Task: estimate the phonons at Γ and the response to a field (r2SCAN+rVV10) result for In7AlAs8 in F-43m (temperature: 900, carriers: electrons, doping: 19).
Answer: static permittivity, as AMSET was given it 14.7 and polar phonon's effective energy 29 meV